Computed values

Compound  Symmetry  Case  Functional  Remark  Result
VK₃O₃S  P2₁/m, monoclinic  S vacancy defect  r2SCAN with HSE06 band edges  further charges may be stable  unpaired-electron count n_unp at a net charge of +1 1; unpaired-electron count n_unp at a net charge of 0 0.00
Mg₂GeO₄  Pnma, orthorhombic  O interstitial  r2SCAN with HSE06 band edges  -  unpaired-electron count n_unp at a net charge of +2 0.00; unpaired-electron count n_unp at a net charge of +1 1; unpaired-electron count n_unp at a net charge of 0 0.00; unpaired-electron count n_unp at a net charge of -2 0.00